First-principles data

With DFT (r2SCAN), we obtain for boron phosphide (BP) in P-6m2, no. 187 a volume of the conventional unit cell of 20.76 Å³ and a number of formula units Z of 1.

Calculations on Cd2HgZn2Se4S in Cm, no. 8 with DFT (PBE) yield a cell volume V of 530.5 Å³ and a number of atoms in the cell of 20.